Nb₃B₂ (110) (P4/mbm)/Bi₂SiO₅ (110) (Cmc2₁) interface by r2SCAN+rVV10 -> minimum interfacial distance 1.99 Å, interface dipole potential step ΔV 1.86 eV
HfW₂ (100) (Fd-3m)/Sb₂Se₃ (100) (Pnma) interface by r2SCAN+rVV10 -> minimum interfacial distance 2.48 Å, interface dipole potential step ΔV -0.83 eV
MnPt (001) (P4/mmm)/CdS (110) (F-43m) interface by r2SCAN+rVV10 -> minimum interfacial distance 2.41 Å, interface dipole potential step ΔV -0.06 eV
W (100) (Pm-3n)/HfO₂ (001) (P4₂/nmc) interface by r2SCAN+rVV10 -> minimum interfacial distance 1.98 Å, interface dipole potential step ΔV 0.740 eV
ThN (111) (Fm-3m)/YOF (0001) (R-3m) interface by r2SCAN+rVV10 -> minimum interfacial distance 2.43 Å, interface dipole potential step ΔV -0.39 eV
PrCd (100) (Pm-3m)/AlN (10-10) (P6₃mc) interface, coincidence cell 4 by r2SCAN+rVV10 -> minimum interfacial distance 2.46 Å, interface dipole potential step ΔV -0.754 eV
V₃Ge (100) (Pm-3n)/GeSe (100) (Pnma) interface by r2SCAN+rVV10 -> minimum interfacial distance 2.41 Å, interface dipole potential step ΔV -0.27 eV
PtGe₂ (110) (Pnnm)/NiFe₂O₄ (100) (Imma) [spinel (110)] interface by r2SCAN+rVV10 -> minimum interfacial distance 1.82 Å, interface dipole potential step ΔV -0.63 eV
YPd₃ (111) (Pm-3m)/InGaO₃ (0001) (P6₃/mmc) interface by r2SCAN+rVV10 -> minimum interfacial distance 2.12 Å, interface dipole potential step ΔV -0.44 eV
Si₂N₂O (100) (Cmc2₁)/MgB₉N (0001) (R-3m) interface by r2SCAN+rVV10 -> minimum interfacial distance 1.49 Å
ScPt₃ (100) (Pm-3m)/CsPbBr₃ (100) (Pm-3m) interface by r2SCAN+rVV10 -> minimum interfacial distance 2.67 Å, interface dipole potential step ΔV -0.180 eV
Im-3m W(110) on I-42d ZnSiAs2(110) by r2SCAN+rVV10 -> minimum interfacial distance 2.39 Å, interface dipole potential step ΔV 0.54 eV
C (110) (Fd-3m)/CuAlS₂ (110) (I-42d) interface by r2SCAN+rVV10 -> minimum interfacial distance 1.83 Å
PtCoO₂ (0001) (R-3m)/Sr₃SiO (010) (Pnma) interface by r2SCAN+rVV10 -> minimum interfacial distance 2.02 Å, interface dipole potential step ΔV 2.98 eV
Al (100) (Fm-3m)/Ba₂NF (10-14) (R-3m) interface by r2SCAN+rVV10 -> minimum interfacial distance 1.82 Å, interface dipole potential step ΔV 2.95 eV
C (110) (Fd-3m)/MgTi₂O₅ (001) (Cmcm) interface by r2SCAN+rVV10 -> minimum interfacial distance 1.41 Å
F-43m InP(100) on P-421m BaTe3(001) by r2SCAN+rVV10 -> minimum interfacial distance 2.49 Å
NbAs (001) (I4₁md)/Sb₂S₃ (101) (Pnma) interface by r2SCAN+rVV10 -> minimum interfacial distance 2.34 Å
NbN (100) (Fm-3m)/Ba₂ZrS₄ (001) (I4/mmm) interface by r2SCAN+rVV10 -> minimum interfacial distance 2.70 Å, interface dipole potential step ΔV -0.221 eV
YIr₂ (111) (Fd-3m)/SrAl₄O₇ (100) (C2/c) interface by r2SCAN+rVV10 -> minimum interfacial distance 2.14 Å
Au (111) (Fm-3m)/MgO (100) (Fm-3m) interface, coincidence cell 2 by r2SCAN+rVV10 -> minimum interfacial distance 2.91 Å, interface dipole potential step ΔV 1.23 eV
SiO₂ (01-11) (P3₂21)/FeSe₂ (010) (Pnnm) interface, coincidence cell 2 by r2SCAN+rVV10 -> minimum interfacial distance 2.02 Å
LaCd (110) (Pm-3m)/CdAs₂O₆ (10-11) (P-31m) interface by r2SCAN+rVV10 -> minimum interfacial distance 2.16 Å, interface dipole potential step ΔV -2.06 eV
ZrTe₂ (0001) (P-3m1)/Cs₂ZrCl₆ (110) (Fm-3m) interface by r2SCAN+rVV10 -> minimum interfacial distance 3.52 Å, interface dipole potential step ΔV 0.0314 eV